Calculated properties

r2SCAN run on orthorhombic Cr2Mn2Ir3Pt (Pmm2) finished: largest atomic magnetic moment = 3.75 μ_B, net magnetization = 0.00 T, absolute DOS spin polarization at E_F = 0.00 %
LDA run on tetragonal Mo2AlRh (I4/mmm) finished: atomic volume = 14 Å3/atom
r2SCAN + spin-orbit coupling run on hexagonal Ba3Rh(CN)3 (P63/m) (remark: The undoped crystal's own electrons and holes change the coefficient by 10 μV/K or more up to 10¹⁹ per cm³ at 600 K and up to 10²⁰ at 900 K, and the second set's often at heavier doping and lower temperature too. Those values, of which some even have their sign reversed, hang on the gap, and on giving electrons and holes the same relaxation time. r2SCAN usually makes a gap too narrow. HSE06 gives these bands a gap of 0.97 eV) finished: n_i at 300 K = 1.4e+15 cm⁻³, n_i at 600 K = 8.3e+17 cm⁻³, n_i at 900 K = 8.5e+18 cm⁻³
r2SCAN run on orthorhombic CrHf15N8 (Imm2) finished: density ρ = 13.00 g cm⁻³, energy relative to the most stable decomposition products = 90 meV atom⁻¹, cohesive energy per atom = 6.98 eV per atom, density of states at the Fermi energy = 0.39 per eV per atom
HSE06 run on SrSnS3 (R-3c) finished: lowest ω_opt(Γ) (< 0 if imaginary) = -78.50 cm^-1
r2SCAN run on triclinic RaSrAmSbO6 (P-1) finished: formation energy relative to the convex hull = 28 meV atom⁻¹, cohesive energy per atom = 5.19 eV per atom, density ρ = 8.29 g cm⁻³, formation energy with SOC = -2.689 eV per atom
r2SCAN run on zircon-type ScVO4 (I41/amd), -3.6% uniaxial strain along [001], other dimensions held finished: median photon energy hν for optical transitions = 7.036 eV, ΔE vs. the undeformed cell = 17.59 meV atom⁻¹, uniaxial stress (+ tensile, − compressive) = -13.40 GPa
HSE06 run on YF3 (Pnma), O migration by the interstitial mechanism, orthorhombic, charge 0 finished: migration barrier in all three dimensions = 0.74 eV
r2SCAN run on orthorhombic Ca2LaNi (Cmcm) finished: density ρ = 3.67 g cm⁻³
PBEsol run on trigonal PdAuSnSb (P3m1), (11-20) face, 4.2 Å thick film finished: specific surface energy = 0.7 J/m2
r2SCAN run on Pd2Ag3 (R-3m) finished: ΔH_f = -0.1 eV per atom
r2SCAN+rVV10 run on SrCaMgBi2 (Cmc21), at 600 K finished: 50% thermal conductivity accumulation frequency = 30 cm^-1, 90% thermal conductivity accumulation frequency = 85 cm^-1
r2SCAN+rVV10 shifted to the HSE06 gap run on C2H3KN4O4 (P21/c) finished: index of refraction for b-polarized light (589 nm) = 1.83, refractive index at 589 nm at 29° to the c axis = 1.83, real part of the refractive index at 589 nm with the electric field 43° off the a axis = 2.06
r2SCAN run on orthorhombic Y2Sn5 (Pmmn) finished: yttrium 4d occupation number per atom = 2.2, E_F-referenced center of mass of the occupied Y 4d partial DOS = -2.13 eV, tin 5s occupation number per atom = 1.4, E_F-referenced center of mass of the occupied Sn 5s partial DOS = -7.17 eV, tin 5p occupation number per atom = 2.6, E_F-referenced center of mass of the occupied Sn 5p partial DOS = -2.64 eV
PBEsol+DMFT run on orthorhombic FeCoB (Ima2) finished: largest long-lived d-shell local moment in the paramagnetic state = 1.326 μ_B, largest instantaneous d-shell magnetic moment = 2.107 μ_B, quasiparticle mass enhancement 1/Z = 2.398
HSE06 + spin-orbit coupling run on Tl3VO4 (Imm2), holes finished: S at carrier concentration 1e+18 cm⁻³ and T = 300 K = 549 μV/K, S at carrier concentration 1e+19 cm⁻³ and T = 300 K = 352 μV/K, S at carrier concentration 1e+20 cm⁻³ and T = 300 K = 172 μV/K, S at carrier concentration 1e+21 cm⁻³ and T = 300 K = 68 μV/K
HSE06 run on Ba4Ir2O9 (P-3m1) finished: maximum magnitude of the atomic-sphere moment μ(Ir) = 0.87 μ_B, maximum magnitude of the atomic-sphere moment μ(O) = 0.18 μ_B
r2SCAN+D4 run on cubic Cu3SbTe4 (P-43m) finished: ΔH_f = -0.1 eV per atom
r2SCAN+rVV10 run on a-In0.82Zn0.12W0.06O1.53 (remark: a learned potential made the glass) finished: high-frequency dielectric constant = 4.50, ε(0) = 17.4
r2SCAN run on hexagonal CaYMg14 (P-6m2) finished: CIE L* = 93, color coordinate a* = 0.00, CIELAB b* = 4, CIE 1976 a,b chroma = 4
GAM run on tetragonal Ca3AgIn2 (P4/mmm) (remark: doubtful) finished: N(E) within ~0.2 eV of E_F = 0.543 states/eV per atom
r2SCAN+rVV10 run on triclinic C12H14Cl4N4O2Pt (P-1) finished: formation energy relative to the convex hull = 199 meV atom⁻¹, cohesive energy per atom = 4.69 eV per atom, density ρ = 2.43 g cm⁻³, formation energy with SOC = -0.328 eV per atom
r2SCAN+rVV10 run on Mo3Al2C(100) deposited on Ru(0001) finished: ideal work of separation (W_sep) = 4.59 J/m2, shortest distance across the interface = 2.06 Å, ΔΦ (film relative to the substrate) = -0.815 eV
r2SCAN+D3(BJ) run on rhombohedral bismuth(III) telluride, -3% strain applied along the [11-20] axis finished: lowest ω_opt(Γ) (< 0 if imaginary) = 38.53 cm^-1